Simulation summary

Compound  Symmetry  Theory  Remark  Result
BeCu₂GeSe₄  Ama2, orthorhombic  DFT-PBEsol  -  cell volume (32 atoms) 649.8 Å³; volume per atom 20.31 Å³
face-centered cubic niobium  -  ADP (force field)  -  conventional cell volume 69.18 Å³; number of atoms in the cell 4
MgCu₂TiSe₄  I4̄, tetragonal  DFT (r2SCAN)  -  volume of the unit cell (16 atoms) 365.2 Å³
ZrVIr  Imma  PET-OMat-S (machine-learned potential)  -  cell volume V (Z = 4) 198.9 Å³
rock-salt GeSe  Fm-3m  DFT-PBE  -  unit-cell volume (8 atoms) 181.3 Å³
Pb₂(C₂O₄)Cl₂  C2/m, monoclinic  DFT (r2SCAN)  -  cell volume V 330.2 Å³; number of formula units Z 2
Cd₂HgZnSTe₃  Amm2, orthorhombic  Stillinger-Weber (force field)  -  unit cell volume (16 atoms) 477.2 Å³; volume per atom 29.83 Å³
B2 NiMn  -  DFT (r2SCAN)  -  unit-cell volume 24.91 Å³; number of atoms in the cell 2
Li2NiGa  F-43m  DFT-PBEsol  -  unit cell volume 195.0 Å³; number of atoms in the cell 16
MgPb₄Se₂Te₃  I4̄m2, tetragonal  DFT-PBEsol  -  cell volume 767.4 Å³; number of formula units Z 2; volume per atom 38.37 Å³
CaMo2O5  Pmmn  SevenNet-l3i5 (machine-learned potential)  doubtful: it relaxed to a cell whose proportions differ from the given one's by over 8%  cell volume V 242.1 Å³; number of atoms in the cell 16
huntite-type YFe3(BO3)4  R32  r²SCAN+U  -  unit cell volume (hexagonal axes) 598.8 Å³; number of atoms in the cell 60
WCrSiN  Pmm2, orthorhombic  revPBE  doubtful  volume of the conventional unit cell (Z = 1) 48.55 Å³
Y₃Al₃V₂O₁₂  Ia3̄d, cubic  r²SCAN+U  -  conventional cell volume 1813 Å³; number of formula units Z 8
CoAgAs₂  P3̄m1, trigonal  SevenNet-l3i5 (machine-learned potential)  -  volume of the unit cell (Z = 1) 69.23 Å³; volume per atom 17.31 Å³
AlIn₃Se₁₀  P1, triclinic  HSE06+D3  -  volume of the conventional unit cell 393.1 Å³; number of formula units Z 1